First-principles data

| crystal | symmetry | case | theory | remark | result |
|---|---|---|---|---|---|
| Co₆RhPt | #225 | - | r2SCAN, under hydrostatic pressure | - | bulk modulus from hydrostatic compression 210 GPa |
| C6H8N2O6 | P-1 | - | DFT-HSE06 | - | computed band gap 4.22 eV |
| Ta2GaN | P63/mmc | - | DFT-r2SCAN | - | Bader partial charge averaged over Ta sites 1.10 e; Bader partial charge averaged over Ga sites -0.45 e; Bader partial charge averaged over N sites -1.75 e |
| La₃MgN | #65 | - | r2SCAN+rVV10 | - | elastic stiffness C11 86.4 GPa; elastic stiffness C12 26.4 GPa; elastic stiffness C13 30.6 GPa; elastic stiffness C22 88.9 GPa; elastic stiffness C23 33.5 GPa; elastic stiffness C33 101 GPa |
| AgCu₂RuF₈ | #2 | - | r2SCAN+U | - | enthalpy of formation -1.72 eV atom⁻¹ |
| PtAu2F8 | P-1 | at 300 K | r2SCAN+rVV10 | - | lattice thermal conductivity along the a axis 2.1 W/m·K; κ_lat (b axis) 1.9 W/m·K; κL,c 1.9 W/m·K |
| V₆PtNi | #200 | - | DFT-HSE06 | - | density of states within about 0.2 eV of the Fermi energy 0.901 states/eV per atom |
| Ba₃Mg₂Cu₂P₄ | #164 | - | DFT-r2SCAN | without LO-TO splitting | highest phonon wavenumber at q = 0 (without LO–TO splitting) 346 cm^-1 |
| NbOI₃ | #5 | at 300 K | r2SCAN+rVV10 | - | size of cubic forces relative to harmonic forces in per cent for classical thermal motion 18; four-phonon scattering as a percentage of all scattering of heat-carrying phonons 16; percentage contribution of tunneling to thermal conductivity 3 |
| BaMn₄O₁₂ | #229 | double counting: fixed, bands: pbesol, kelvin: 600 | PBEsol+DMFT at 600 K with a fixed double counting | - | relative DMFT spectral weight of the magnetic ions at the poorer gap edge (taken as 0 for no gap or a gap set by a wide band) 0.00 %; average long-lived magnetic moment of the Mn atoms from DMFT 0.90 μ_B |
| BaMgAg₂ | #166 | - | HSE03 | - | wavenumber of the lowest-lying optical phonon at the Brillouin zone centre (negative if imaginary) 61.71 cm^-1 |
| W₃O₈ | #65 | - | r2SCAN+U | - | Fermi-level density of states 0.072 per eV per atom |
| MgZnSe2 | P-4m2 | Mg on Zn's site, in the growth that favours it most | r2SCAN+rVV10 with HSE06 band edges | - | defect formation energy of the +2 charge state for EF at the valence band edge 0.81 eV; defect formation energy of the 0 charge state for EF at the valence band edge -0.01 eV |
| Cd₂Sn₂As₃P | #5 | p-type carriers | HSE06+SOC | - | maximum PF/τ at 300 K 7.8 ×10¹⁰ W/(m K² s); maximum PF/τ at 600 K 28 ×10¹⁰ W/(m K² s); maximum PF/τ at 900 K 54 ×10¹⁰ W/(m K² s) |
| B₃AsO₆ | #5 | - | DFT-r2SCAN | - | elastic stiffness C11 206 GPa; elastic stiffness C12 80.0 GPa; elastic stiffness C13 40.8 GPa; elastic stiffness C22 58.9 GPa; elastic stiffness C23 11.8 GPa; elastic stiffness C33 153 GPa |
| MgPtO3 | R3c | - | DFT-r2SCAN | - | computed minimum direct band gap 1.62 eV; computed fundamental gap including spin–orbit effects 1.52 eV |
| KAgCdS₂ | #13 | - | DFT-PBEsol | - | wavenumber of the lowest-lying optical phonon at the Brillouin zone centre (negative if imaginary) 23.78 cm^-1; ⟨ε∞⟩ 5.020; mean long-wavelength refractive index 2.241 |
| ordered Mg₀.₅Cd₀.₅Te | #6 | - | r2SCAN+rVV10 | - | elastic stiffness C46 -2.4 GPa |
| Na₄Pm₃TbS₈ | #166 | - | DFT-r2SCAN | - | closest Tb–S contact distance 2.78 angstrom; closest Pm–S contact distance 2.82 angstrom; closest Na–S contact distance 2.93 angstrom |
| Mg₂ZnTe₃ | #9 | vacancy on the Te sublattice, site 4a at 0.38 0.08 0.14 | r2SCAN+rVV10 with HSE06 band edges | - | (2+/0) thermodynamic transition level above the valence band edge 1.36 eV; (2+/0) thermodynamic transition level below the conduction band edge 1.57 eV; (0/2-) thermodynamic transition level above the valence band edge 2.24 eV; (0/2-) thermodynamic transition level below the conduction band edge 0.69 eV |
| Sr3ScP3 | P21/c | Sc on Sr's site, site 4e at 0.31 0.74 0.79 | r2SCAN+rVV10 with HSE06 band edges | further charges may be stable | (1+/0) thermodynamic transition level above the valence band edge 1.84 eV; donor ionization energy (1+/0) 0.51 eV |
| beta-Ga2O3 | C2/m | Cl on O's site next to Mg on Ga's site | DFT-r2SCAN | - | pairing energy for (Cl_O–Mg_Ga)• from Cl_O• + Mg_Ga× (> 0 is attractive) 0.33 eV; pairing energy for (Cl_O–Mg_Ga)× from Cl_O• + Mg_Ga′ (> 0 is attractive) 0.65 eV |
| ordered Ni₃In₀.₂Al₀.₈ | #123 | - | DFT-r2SCAN | - | closest Ni–Al contact distance 2.48 angstrom; Ni–Ni nearest-neighbor distance 2.48 angstrom; closest Ni–In contact distance 2.52 angstrom |
| ordered Ag₂Te₀.₅S₂.₅ | #87 | - | r2SCANh | - | ρ 6.14 g/cc; E_hull (compound itself excluded from the hull) 105 meV atom⁻¹ |
| NiNTe | P21/c | - | r2SCAN+rVV10 | - | Im ε_inter at ħω = 3 eV 3.0; Im ε_inter at ħω = 5 eV 5.3 |
| CsSrNdBr6 | P-31c | - | r2SCAN+rVV10 | - | DOS effective mass md* of the conduction band 14 m_0; effective DOS Nc (T = 300 K) 1.3e+21 cm⁻³; E_CB2 − E_CB1 0.00 eV; hole eff. mass 4.7 m_0; hole DOS mass mdh 11 m_0; Nv at 300 K 9.7e+20 cm⁻³ |
| Sr₂Au₃Al₄Ge | #115 | - | DFT-r2SCAN | - | electron occupation of the 4p subshell per germanium atom 3.1; occupied Ge 4p band centre relative to EF -3.39 eV |
| CaNb₂O₆ | #60 | - | LAK | - | computed band gap 4.32 eV |
| C₅H₈N₂O₃ | #4 | - | r2SCAN+rVV10 | - | electron occupation of the 2p subshell per carbon atom 2.4; centroid of the occupied C 2p PDOS (E_VBM = 0) -5.50 eV; electron occupation of the 1s subshell per hydrogen atom 0.6; centroid of the occupied H 1s PDOS (E_VBM = 0) -5.69 eV; electron occupation of the 2p subshell per oxygen atom 4.7; centroid of the occupied O 2p PDOS (E_VBM = 0) -3.01 eV |
| HfTaPd6 | P63/mmc | - | DFT-r2SCAN | - | computed band gap 0.00 eV |
| GeSeCl₂ | #52 | - | r2SCAN+rVV10 | - | electron occupation of the 4s subshell per germanium atom 1.2; centroid of the occupied Ge 4s PDOS (E_VBM = 0) -9.83 eV; electron occupation of the 4p subshell per germanium atom 2.1; electron occupation of the 4p subshell per selenium atom 4.3; centroid of the occupied Se 4p PDOS (E_VBM = 0) -1.81 eV; electron occupation of the 3p subshell per chlorine atom 5.3 |
| Mg₃TaRh₄ | #166 | - | DFT-r2SCAN | - | tantalum electric field gradient (Vzz) -0.52 ×10²¹ V/m²; (Vxx − Vyy)/Vzz at the Ta site 0.00; magnitude of CQ(Ta) 39.6 MHz; highest-frequency Ta NQR line 8.50 MHz |